According to r2SCAN, LaIrGa2Al4 (P4/mmm) has a plasma frequency of 4.64 eV, a rms Fermi velocity of 7.24 ×10⁵ m/s, a resistivity times mean free path of 17.1 ×10⁻¹⁶ Ω m², a lowest plasma frequency of 4.03 eV, a highest plasma frequency of 4.91 eV and a resistivity times mean free path along best axis of 15.2 ×10⁻¹⁶ Ω m². At the r2SCAN level, orthorhombic Y8La (Fmm2) shows a plasma frequency of 2.12 eV, a rms Fermi velocity of 2.40 ×10⁵ m/s, a resistivity times mean free path of 29.2 ×10⁻¹⁶ Ω m², a lowest plasma frequency of 1.58 eV, a highest plasma frequency of 2.62 eV and a resistivity times mean free path along best axis of 19.7 ×10⁻¹⁶ Ω m². According to r2SCAN, La2Ir3Al9 (Cmcm) has a plasma frequency of 2.95 eV, a rms Fermi velocity of 4.03 ×10⁵ m/s, a resistivity times mean free path of 24.3 ×10⁻¹⁶ Ω m², a lowest plasma frequency of 2.13 eV, a highest plasma frequency of 3.46 eV and a resistivity times mean free path along best axis of 18.4 ×10⁻¹⁶ Ω m². According to r2SCAN, orthorhombic RuNi5V2 (Pbam) has a plasma frequency of 2.45 eV, a rms Fermi velocity of 2.70 ×10⁵ m/s, a resistivity times mean free path of 27.9 ×10⁻¹⁶ Ω m², a lowest plasma frequency of 2.32 eV, a highest plasma frequency of 2.53 eV and a resistivity times mean free path along best axis of 27.1 ×10⁻¹⁶ Ω m². At the r2SCAN level, tetragonal NiMn2Cr (P4/mmm) shows a plasma frequency of 4.41 eV, a rms Fermi velocity of 4.54 ×10⁵ m/s, a resistivity times mean free path of 12.4 ×10⁻¹⁶ Ω m², a lowest plasma frequency of 4.00 eV, a highest plasma frequency of 4.60 eV and a resistivity times mean free path along best axis of 10.9 ×10⁻¹⁶ Ω m². At the r2SCAN level, cubic FeMnV6 (Pm-3) shows a plasma frequency of 3.47 eV, a rms Fermi velocity of 2.80 ×10⁵ m/s, a resistivity times mean free path of 12.5 ×10⁻¹⁶ Ω m² and a spin polarisation of current of 30 %. At the r2SCAN level, cubic SnCu4Mn (F-43m) shows a plasma frequency of 3.75 eV, a rms Fermi velocity of 7.01 ×10⁵ m/s and a resistivity times mean free path of 25.7 ×10⁻¹⁶ Ω m². At the r2SCAN level, tetragonal PdNiSr2N (P4/mmm) shows a plasma frequency of 3.18 eV, a rms Fermi velocity of 4.62 ×10⁵ m/s, a resistivity times mean free path of 23.3 ×10⁻¹⁶ Ω m², a lowest plasma frequency of 1.38 eV, a highest plasma frequency of 5.15 eV and a resistivity times mean free path along best axis of 9.15 ×10⁻¹⁶ Ω m².